First-principles data

With PBEsol, we obtain for CuTe5 (Cmmm) a cell volume V of 340.8 Å³ and a number of atoms in the cell of 12.

Calculations on NdRh3B (Pm-3m) with PBEsol yield a cell volume V of 73.17 Å³, a number of formula units Z of 1 and a volume per atom of 14.63 Å³.

With WC, we obtain for Rb3KI4 (#65) a cell volume V of 757.2 Å³, a number of atoms in the cell of 16 and a volume per atom of 47.33 Å³.

With r2SCAN, we obtain for Rb3LaF6 (P-3m1) a cell volume V of 205.5 Å³ and a number of atoms in the cell of 10.

Calculations on ZrCoSi (#129) with LDA yield a cell volume V (6 atoms) of 86.13 Å³.

Calculations on Al2TeSBr2 (#2) with rVV10 yield a cell volume V of 355.8 Å³, a number of atoms in the cell of 12 and a volume per atom of 29.65 Å³.

With PBEsol, we obtain for IrCoSi2 (#4) a cell volume V (Z = 2) of 95.97 Å³.

With MACE-MPA-0 (machine-learned potential), we obtain for Ti3V3Pt2 (#155) a cell volume V (hexagonal axes, 24 atoms) of 360.5 Å³.

With r2SCAN+D4, we obtain for α-lithium aluminate a cell volume V (hexagonal axes) of 94.92 Å³, a number of atoms in the cell of 12 and a volume per atom of 7.910 Å³.

With CHGNet 0.3.0 (machine-learned potential), we obtain for antiperovskite La3InN a cell volume V (5 atoms) of 136.8 Å³ and a volume per atom of 27.36 Å³.

With r2SCAN+rVV10, we obtain for S4Br2O15 (#1) a cell volume V (Z = 1) of 286.4 Å³ and a volume per atom of 13.64 Å³.

With HSE06, we obtain for Hf5Hg (P4/mmm) a cell volume V (6 atoms) of 133.9 Å³.